r2SCAN predicts that TaRh2 in Cmcm (biaxially strained by -1.2% in the (010) plane) has a volume of 14.8 Å³/atom. r2SCAN+U predicts that Cs3MnF7 in P4/mbm has a field gradient Vzz (Mn) of -0.38 ×10²¹ V/m², a field gradient's asymmetry (Mn) of 0.68, a quadrupole coupling size (Mn) of 3.06 MHz and a highest NQR line (Mn) of 0.854 MHz. r2SCAN+rVV10 predicts that Ba2OTe in P4/nmm has a mean on site force constant (Ba) of 81 N/m, a mean on site force constant (O) of 81 N/m and a mean on site force constant (Te) of 49 N/m. r2SCAN + spin-orbit coupling predicts that Li2Ba2SbAs in P-6m2 has a valence split off energy of 0.47 eV, a valence spin splitting of 0.00 meV and a conduction spin splitting of 0.00 meV. PBEsol gives Pt2Zn4GaSi in P-6m2 a volume of 15.2 Å³/atom. r2SCAN+rVV10 and r2SCAN gives TlTbP2Se6 in P2_1 an elastic constant (C11) of 59.6 GPa, an elastic constant (C12) of 21.5 GPa, an elastic constant (C13) of 19.2 GPa, an elastic constant (C22) of 48.6 GPa, an elastic constant (C23) of 22.7 GPa and an elastic constant (C33) of 37.3 GPa. r2SCAN+U gives CoSn2O5 in Cmcm (at a temperature of 300 K) a frequency below which heat is carried in 100 nm grains (50%) of 83 cm-1 and a frequency below which heat is carried in 100 nm grains (90%) of 292 cm-1. r2SCAN + spin-orbit coupling predicts that AgCd2AlO4 in I-42m (remark: The undoped crystal's own electrons and holes change the coefficient by 10 μV/K or more up to 10¹⁸ per cm³ at 300 K, up to 10²⁰ at 600 K and up to 10²⁰ at 900 K, and the second set's often at heavier doping and lower temperature too. Those values, of which some even have their sign reversed, hang on the gap, and on giving electrons and holes the same relaxation time. r2SCAN usually makes a gap too narrow. HSE06 gives these bands a gap of 1.34 eV) has a undoped conductivity over relaxation time (300 K) of 0.033 ×10¹⁸ per Ω m s, a undoped conductivity over relaxation time (600 K) of 0.88 ×10¹⁸ per Ω m s and a undoped conductivity over relaxation time (900 K) of 3.0 ×10¹⁸ per Ω m s. r2SCAN predicts that an isolated Ta solute atom in B33 titanium nickelide in Cmcm (remark: it replaces Ti) has a heat of solution at saturation of 0.28 eV and a change of volume of 2.0 Å³ per solute atom. r2SCAN+rVV10 predicts that PbTe(100) covered by CdP2(100) has a work of separation of 0.54 J/m², a shortest distance across of 2.79 Å and an interface dipole of 0.05 eV. r2SCAN + spin-orbit coupling gives electrons in Sr3Al2O6 in I4/mmm a highest power factor over relaxation time (300 K) of 7.3 ×10¹⁰ W/(m K² s), a highest power factor over relaxation time (600 K) of 19 ×10¹⁰ W/(m K² s) and a highest power factor over relaxation time (900 K) of 30 ×10¹⁰ W/(m K² s). HSE06 gives an Al interstitial in Zr0.3333O0.6667 glass (remark: this method failed its lab check; a learned potential made the glass) a standard deviation over sites of the transition level above valence band (+2/+1) of 0.37 eV and a standard deviation over sites of the transition level above valence band (+3/+1) of 0.19 eV. AM05 gives FeIr2 in P-3m1 (parallel spin configuration) a largest spin moment on one atom of 2.389 μB. r2SCAN + spin-orbit coupling gives V6MnRh in Amm2 an orbital moments (spins along b, Rh) of 0.009 μB and an orbital moments (spins along a, Rh) of 0.008 μB. r2SCAN+rVV10 predicts that Ba2SiSe4 in P2_1/m has a vibrational free energy (50 K) of 27 meV/atom, a vibrational free energy (100 K) of 20 meV/atom, a vibrational free energy (200 K) of -6 meV/atom, a vibrational free energy (298 K) of -43 meV/atom, a vibrational free energy (600 K) of -199 meV/atom and a vibrational free energy (1000 K) of -465 meV/atom. r2SCAN+rVV10 gives BaCeAg2Cl8 in P-1 a mean Bader basin volume (Ag) of 20.2 Å³, a mean Bader basin volume (Ba) of 25.9 Å³, a mean Bader basin volume (Ce) of 18.1 Å³ and a mean Bader basin volume (Cl) of 28.7 Å³.